Calculated properties

1. indium aluminum oxide InAlO3 (#161), carriers: electrons: a model fitted to full electron-phonon transport (PBEsol, on bands fitted to HSE06's) maximum n-type power factor (direction-averaged, from a model fitted to full matrix elements) 4.4 μW/(cm K²)